{"compound": "HoPtBi", "space_group": "F-43m", "method": "GGA-PBEsol", "remark": "not the ground state", "unit cell volume [Å³]": 295.9, "number of formula units Z": 4}
{"compound": "WMoS₂Se₂", "space_group": "Cm", "method": "SevenNet-l3i5+D3(BJ) (machine-learned potential)", "unit cell volume (12 atoms) [Å³]": 222.8}
{"compound": "Ca3BN3", "space_group": "P4/mmm", "method": "GGA-PBEsol", "unit cell volume [Å³]": 99.91, "number of formula units Z": 1}
{"compound": "Ba₃RuTi₂O₉", "space_group": "P4/mmm", "method": "SevenNet-0 (machine-learned potential)", "unit cell volume [Å³]": 198.4, "number of formula units Z": 1}
{"compound": "Mn15SnO4F24", "space_group": "Cm", "method": "r2SCAN+U", "unit cell volume [Å³]": 1086, "number of formula units Z": 2}
{"compound": "GeIBr₂", "space_group": "C2/m", "method": "HSE06+D3", "unit cell volume [Å³]": 673.5, "number of formula units Z": 4, "volume per atom [Å³]": 42.09}
{"compound": "YGa3", "space_group": "Pm-3m", "method": "GGA-PBEsol", "unit cell volume [Å³]": 74.67, "number of formula units Z": 1}
{"compound": "CaAlGaPo₄", "space_group": "I222", "method": "r²SCAN", "unit cell volume (14 atoms) [Å³]": 482.5}
{"compound": "LiAgSnCl₄", "space_group": "Imma", "method": "r2SCAN+rVV10", "unit cell volume [Å³]": 690.2, "number of atoms in the cell": 28}
{"compound": "β-CuB₄O₇", "method": "r2SCAN+U", "unit cell volume (48 atoms) [Å³]": 357.6}
{"compound": "Zr₄CN₃", "space_group": "P2/m", "method": "N12", "unit cell volume [Å³]": 95.26, "number of atoms in the cell": 8, "volume per atom [Å³]": 11.91}
{"compound": "LiNa₂BN₂", "space_group": "I4/mmm", "method": "DFT-LDA", "unit cell volume [Å³]": 155.1, "number of atoms in the cell": 12}